{"compound": "rhombohedral Mg4PdAg2Au", "space_group": "R-3m, No. 166", "method": "r2SCAN", "resistivity times mean free path along worst axis [×10⁻¹⁶ Ω m²]": 13.7}
{"compound": "RbPbIO6", "space_group": "P6322", "system": "(0001) surface, ending in half a plane of Rb over 3 O", "method": "r2SCAN", "tensile surface stress averaged over directions [N/m]": -0.2}
{"compound": "CaZnOS", "space_group": "P63mc", "system": "(11-20) surface, ending in CaZnOS over CaZnOS, from the bulk band edges", "method": "r2SCAN", "surface electron affinity [eV]": 1.9}
{"compound": "Ti2AlN MAX phase", "system": "-2% uniaxial strain along [1-100]", "method": "HSE06", "lowest optical phonon at the zone centre (negative if imaginary) [cm⁻¹]": 110.0}
{"compound": "DyZnPO", "space_group": "R-3m", "system": "(0001) surface, ending in Zn over P, from the bulk band edges", "method": "HSE06", "remark": "4f levels left out", "surface electron affinity [eV]": 2.5}
{"compound": "Ac2Mn2S5", "space_group": "C2/m", "method": "r2SCAN", "electron mass (along b) [m_e]": 0.47, "electron mass (at 7° from a) [m_e]": 0.65, "electron mass (at 7° from the normal to the ab plane) [m_e]": 1.1}
{"compound": "rhombohedral TiTaMo2O6", "space_group": "R3, No. 146", "method": "SOGGA", "density of states within about 0.2 eV of the Fermi level [states/eV per atom]": 0.716}
{"compound": "tetragonal La2Sb2TeS", "space_group": "P4mm, No. 99", "method": "r2SCAN+rVV10", "absorption of a small sphere in water (400 to 700 nm) [μm²/μm³]": 17, "absorption of a small sphere in water (700 to 1350 nm) [μm²/μm³]": 7.8}
{"compound": "Y2TeSe2", "space_group": "Immm", "system": "Te on Se's site, in the growth that favours it most", "method": "r2SCAN+rVV10 with HSE06 band edges", "formation energy with Fermi level in mid gap [eV]": 0.13}
{"compound": "monoclinic Li4Sr2YAlSiN6", "space_group": "Cm, No. 8", "method": "r2SCAN", "electronic permittivity by r2SCAN": 4.93}
{"compound": "rhombohedral SrSn3", "space_group": "R-3m, No. 166", "method": "r2SCAN", "states at the Fermi level per eV per atom of its element (Sr 4d)": 0.30, "states at the Fermi level per eV per atom of its element (Sn 5s)": 0.055, "states at the Fermi level per eV per atom of its element (Sn 5p)": 0.37}
{"compound": "tetragonal NiGa2Se4", "space_group": "I-42m, No. 121", "method": "r2SCAN", "largest spin moment on one atom [μB]": 1.279}